Simulation summary

At the DFT (r2SCAN) level, BiCu3Mn4O12 [Im-3] shows a modulus of rigidity (G) of 109 GPa and a Young's modulus (Y) of 283 GPa.
At the DFT (r2SCAN) level, MgTiS2 [P63/mmc] shows a modulus of rigidity (G) of 72 GPa and a Young's modulus (Y) of 166 GPa.
According to DFT (r2SCAN), TiAsS [No. 71] has a modulus of rigidity (G) of 76.3 GPa, a Young's modulus (Y) of 186 GPa, a lateral contraction ratio ν of 0.22, a crystal density of 5.09 g/cm^3, a bulk modulus of 108 GPa and an AU of 0.47.
At the DFT (r2SCAN) level, AgN₃O₄ [No. 61] shows a modulus of rigidity (G) of 7.0 GPa, a Young's modulus (Y) of 19.0 GPa, a lateral contraction ratio ν of 0.36, a crystal density of 3.61 g/cm^3, a bulk modulus of 16.7 GPa and an AU of 1.8.